First-principles data

1. amorphous Hf54Y38Al8 oxynitride with 19% N: r²SCAN+rVV10 (remark: a learned potential made the glass; this method failed its lab check; its conductivities tend to be low) Allen-Feldman thermal conductivity at 300 K 0.797 W/(m K), thermal diffusivity at 300 K 0.337 mm²/s
2. Ag2MgGeTe4 (Pmn21, no. 31), temperature: 900, bands: hse06, carriers: holes, doping: 19: r²SCAN's bands fitted to HSE06's (with spin-orbit coupling) band gap of the bands used, in HSE06 with spin-orbit coupling 0.78 eV
3. Ca2InO3Cl (P4/nmm, no. 129): DFT (r2SCAN) (remark: without LO-TO splitting) highest zone-center phonon frequency 697 cm-1
4. Y3C2 (Fddd, no. 70): DFT-PBEsol formation energy -0.30 eV/atom